Simulation summary

[r²SCAN] orthorhombic RbLiBr2 in Immm, uniaxial strain ∥ [100]: +0.75%: lowest zone-centre optic mode frequency (negative when imaginary) = 27.06 1/cm, ⟨ε_∞⟩ = 2.599, orientationally averaged refractive index in the long-wavelength limit = 1.612
[rVV10] C6H4S4 in P-1, at 1.5 GPa: lowest zone-centre optic mode frequency (negative when imaginary) = 32.00 1/cm
[PBEsol] orthorhombic SrCaRh4Sn4 in Cmmm, uniaxial strain ∥ [001]: -1.5%: lowest zone-centre optic mode frequency (negative when imaginary) = 47.61 1/cm
[rVV10] alpha-mercury sulfide, biaxial ε_∥ = +0.8%, (11-20) plane: lowest zone-centre optic mode frequency (negative when imaginary) = 34.63 1/cm
[MACE-MPA-0 (machine-learned potential)] trigonal SrLaZn2Si2 in P-3m1: lowest zone-centre optic mode frequency (negative when imaginary) = 84.93 1/cm
[r2SCAN+D3(BJ)] trigonal beryllium sulfide in P-3m1, biaxial ε_∥ = -1%, (0001) plane: lowest zone-centre optic mode frequency (negative when imaginary) = 172.7 1/cm
[r²SCAN] Ca2AlF8 in C2/m, +4.5% shear strain between [100] and [010]: lowest zone-centre optic mode frequency (negative when imaginary) = 99.76 1/cm
[PBEsol] Zr3CuAu2Ga3Sn3 in P-1, -3% biaxial strain in the (010) plane: lowest zone-centre optic mode frequency (negative when imaginary) = 40.32 1/cm